Calculated properties

Within PBEsol, GaAlP2 [P3m1] is found to have a unit cell volume (4 atoms) of 81.15 Å³.